First-principles data

Ta3C2 (space group P-3m1) by r²SCAN => unscreened plasma frequency 4.42 eV, RMS Fermi velocity 4.49 ×10⁵ m/s, ρλ 12.0 ×10⁻¹⁶ Ω m², minimum plasma energy ħω_p 3.87 eV, maximum plasma frequency 4.67 eV, ρ × λ (best axis) 10.9 ×10⁻¹⁶ Ω m²
W2CoB2 (space group #71) by PET-OMAD-S (machine-learned potential) => shear modulus (VRH average) 202.6 GPa, VRH Young's modulus 502.2 GPa, polycrystalline Poisson's ratio ν (Hill average) 0.239, aggregate compressional wave velocity VP 6.328 km s⁻¹, S-wave velocity of the polycrystalline material 3.705 km s⁻¹, θD from the mean sound velocity 566.1 K
NbF3 (space group #221) by r²SCAN => Fermi velocity (RMS average) 3.08 10⁵ m/s
defect chalcopyrite ZnGa2Te4 by r2SCAN+SOC => σ/τ (undoped, 600 K) 6.1e-05 ×10¹⁸ per Ω m s, σ/τ (undoped, 900 K) 0.0055 ×10¹⁸ per Ω m s
ScPd4Au4 (space group #139) by r²SCAN => electron occupation of the 3d subshell per scandium atom 1.8, occupied Sc 3d band center relative to the Fermi level -3.17 eV, electron occupation of the 4d subshell per palladium atom 9.4, occupied Pd 4d band center relative to the Fermi level -2.37 eV, electron occupation of the 5d subshell per gold atom 9.7, occupied Au 5d band center relative to the Fermi level -4.58 eV
CH4O2N2 (space group #19) by r2SCAN+rVV10 => G 11.5 GPa, Young's modulus 30.8 GPa, Poisson ratio (ν) 0.34, crystallographic density Dx 1.77 g/cm³, B 31.2 GPa, universal anisotropy 3.1
AgBiGe2S6 (space group #15) by HSE => calculated minimum vertical gap between the valence and conduction bands 1.94 eV, calculated Eg (with SOC) 1.61 eV, calculated spin-orbit-corrected direct band-gap energy 1.68 eV
V on AlGaAs2(110) by r²SCAN => interfacial energy 0.62 J/m²